Computed values

Formula & Symmetry & Functional & Result \\
\hline
PrCo4B4 & P42/n & DFT (r2SCAN) & theoretical density 7.41 g/cm³ \\
WMn$_{2}$O$_{7}$ & P2$_{1}$ & r²SCAN+U+rVV10 & theoretical density 6.67 g/cm³; energy relative to the most stable decomposition products 34 meV atom⁻¹ \\